InCa₂N in Cmcm, no. 63 | HSE06+SOC | S (undoped, 300 K): 16 μV/K | S (undoped, 600 K): 19 μV/K | S (undoped, 900 K): 17 μV/K
SnPdSe₄ in C2/m, no. 12 | r2SCAN+SOC (remark: The undoped crystal's own electrons and holes change the coefficient by 10 μV/K or more up to 10¹⁹ per cm³ at 300 K, up to 10¹⁹ at 600 K and up to 10²⁰ at 900 K, and the second set's often at heavier doping and lower temperature too. Those values, of which some even have their sign reversed, hang on the gap, and on giving electrons and holes the same relaxation time. r2SCAN usually makes a gap too narrow. HSE06 gives these bands a gap of 0.32 eV) | Seebeck coefficient α without doping (third most conductive axis, T = 300 K): 100 μV/K | Seebeck coefficient α without doping (third most conductive axis, T = 600 K): 38 μV/K | Seebeck coefficient α without doping (third most conductive axis, T = 900 K): 9 μV/K